First-principles data

r²SCAN+rVV10 gives Ba2(AsO4)F (space group Pbcm) a unit-cell volume (32 atoms) of 562.6 Å³.